First-principles data

When ScGaS3 (P3c1) is calculated with r2SCAN+rVV10, the volume of the unit cell (Z = 14) is 1536 Å³ and the volume per atom is 21.94 Å³.
When IrRhGa8Al2 (I422) is calculated with HSE, the volume of the unit cell (24 atoms) is 398.8 Å³.